{"compound": "MgMo2O7", "space_group": "P21/c", "system": "interstitial Li", "method": "r2SCAN, against HSE06's band edges", "E_C − E_D [eV]": 1.43, "min(E_T − E_V, E_C − E_T) for the deepest defect level [eV]": 1.43}